Computed values

When La4CuAg (P4/mmm, no. 123) is calculated with DFT-r2SCAN, the heat of formation is -0.13 eV atom⁻¹.
When a sheet of SrBi2O4 (R-3m) (2 layers) is calculated with HSE06+D3, the cleaving energy is 0.20 J/m^2.
When H at an interstitial site (H_{i}) in lanthanum rhodate (Pnma, no. 62) is calculated with DFT-HSE06, the (1+/0) CTL above the VBM is 1.71 eV and the (1+/0) CTL below the CBM is 0.43 eV.
We ran r2SCAN+rVV10 on Tl2AgPdCl6 (I4/m, no. 87) and found that its DOS at E_F is 0.17 per eV per atom.
We ran GFN1-xTB (tight binding) on CaF2-type cobalt disilicide (-1% biaxial strain parallel to (111)) and found that its strain energy is 1.861 meV per atom and its mean in-plane normal stress in the tension-positive convention is -2.295 GPa.
When Cs2HPO3 (Pnma, no. 62) is calculated with r2SCAN shifted to the HSE06 gap, the direct absorption onset at α = 1 μm⁻¹ is 6.68 eV, the theoretical offset of the absorption onset above the band gap is 0.15 eV, the direct absorption onset at α = 10 μm⁻¹ is 7.34 eV, the optical absorption coefficient for vertical transitions at a wavelength of 589 nm is 0.00 per μm and the photovoltaic efficiency limit of a 0.5 μm film from direct optical transitions is 0.0 %.
We ran DFT-r2SCAN on Sr8ZnAl2 (C2/m, no. 12) and found that its volume dependence of the magnetic moment, ∂ln m/∂ln V is 1.21 and its modulus of hydrostatic compression is 17.8 GPa.
We ran r2SCAN with HSE06 band edges on Si replacing Ga (Si_{Ga}) in Mg2GaSbN4 (Pmn2_1, no. 31) (μ_i fixed by the host's decomposition phases) and found that its formation energy E_f of the defect with charge +1 for a Fermi level at the top of the valence band is -0.96 eV and its formation energy E_f of the defect with charge 0 for a Fermi level at the top of the valence band is 1.65 eV.
We ran DFT-r2SCAN on BaMgPt (P4/nmm) and found that its modulus of elasticity in shear is 16.4 GPa, its elastic modulus is 42.2 GPa, its Poisson ratio is 0.29, its density is 7.26 g/cm³, its modulus of hydrostatic compression is 29.1 GPa and its Ranganathan–Ostoja-Starzewski anisotropy index is 1.9.
We ran DFT-r2SCAN on Zr4Rh3Ge (Pm, no. 6) and found that its closest Zr–Rh contact distance is 2.66 Å and its closest Rh–Ge contact distance is 2.70 Å.
When a La antisite on the Mg site (La_{Mg}) in double perovskite La2MgGeO6 (defect formation energy minimized over growth conditions) is calculated with r2SCAN with HSE06 band edges, the formation energy with the Fermi level at midgap is 3.79 eV.
We ran M06 on SrAl2C2 (P-3m1, no. 164) (+0.5% biaxial strain parallel to (0001)) and found that its theoretical bandgap energy is 1.94 eV.
We ran r2SCAN shifted to the HSE06 gap on Rb3NpF8 (I4/mmm) and found that its ordinary refractive index at 589 nm is 1.51 and its refractive index at 589 nm for light polarized along c is 1.50.
We ran r2SCAN+rVV10 on TlAcI (R-3m, no. 166) (calculated at 600 K) and found that its frequency ω at which the normalized cumulative κ_L reaches 50% is 26 cm^-1 and its frequency ω at which the normalized cumulative κ_L reaches 90% is 82 cm^-1.
When LiRa3IrO6 (C2/c, no. 15) is calculated with DFT-r2SCAN, the energy above the convex hull is 0.0 meV per atom, the cohesive energy of the solid is 4.88 eV atom⁻¹, the density is 8.84 g/cm³ and the formation energy per atom including spin-orbit coupling is -2.144 eV atom⁻¹.
When RbLiCdF6 (P312) is calculated with PET-MAD-S 1.6 (machine-learned potential), the lowest optical phonon frequency at Γ (imaginary shown as negative) is 71.06 cm^-1.
We ran r2SCAN+rVV10 on Li2AgNpCl8 (P-1, no. 2) and found that its Ag-site μ_spin magnitude (incl. SOC) is 0.37 μB, its Np-site μ_spin magnitude (incl. SOC) is 2.65 μB and its net μ_spin (SOC) is 1.88 μB per formula unit.
We ran DFT-r2SCAN on Mo2FePt (P4/mmm, no. 123) and found that its bulk modulus is 240 GPa.
When NbVTa2 (Fm-3m, no. 225) is calculated with DFT-PBEsol, the lowest optical phonon frequency at Γ (imaginary shown as negative) is 124.5 cm^-1, the electron-phonon coupling constant λ is 1.114 and the electron mean free path (EMFP) at 300 K is 2.455 nm.
When ZnHg4Te5 (R3m, no. 160) is calculated with DFT-r2SCAN, the lowest optical phonon frequency at Γ (imaginary shown as negative) is 16.79 cm^-1, the lattice thermal conductivity at 300 K, averaged over x, y and z is 0.917 W/m-K, the phonon thermal conductivity κ_ph in the plane normal to c at 300 K is 1.020 W/m-K and the mean phonon thermal conductivity κ_ph at 300 K, excluding phonon-isotope scattering is 0.920 W/m-K.
When Pb replacing Hf (Pb_{Hf}) in La18.18Hf18.18O63.64 glass (site-averaged) is calculated with DFT-r2SCAN (remark: the same calculation in HSE06 failed its lab check; a learned potential made the glass), the (1+/0) CTL above the VBM is 0.08 eV, the (0/1-) CTL above the VBM is 1.97 eV, the (1-/2-) CTL above the VBM is 1.01 eV and the (0/2-) CTL above the VBM is 1.49 eV.
We ran r2SCAN+rVV10 on Sr2NiO3F (P4/nmm, no. 129) and found that its cell volume per atom is 13.1 Å³ per atom.
When Zr replacing La (Zr_{La}) in La3Cu3Bi4 (I-43d, no. 220) (defect formation energy minimized over growth conditions) is calculated with r2SCAN+rVV10 with HSE06 band edges, the formation energy E_f of the defect with charge +1 for a Fermi level at the top of the valence band is 0.86 eV and the formation energy E_f of the defect with charge 0 for a Fermi level at the top of the valence band is 1.40 eV.
We ran DFT-r2SCAN on PtAu2 (C2/m, no. 12) and found that its DOS at the Fermi level (SOC included) is 0.48 per eV per atom.